{"formula": "SrNi₂O₄", "sg": "P2₁/m, no. 11", "xc": "PBEsol+DMFT at 600 K, paramagnetic", "largest instantaneous local magnetic moment along one axis from DMFT [μB]": 1.37, "largest PM-state long-lived site magnetic moment along one axis calculated with DMFT [μB]": 1.00, "paramagnetic bandgap E_g calculated with DMFT [eV]": 0.0}
{"formula": "bixbyite-type ferric oxide", "lab value": "band gap 1.9 eV (β)", "xc": "PBEsol+DMFT at 600 K, paramagnetic", "largest instantaneous local magnetic moment along one axis from DMFT [μB]": 4.75, "largest PM-state long-lived site magnetic moment along one axis calculated with DMFT [μB]": 4.72, "paramagnetic bandgap E_g calculated with DMFT [eV]": 4.0}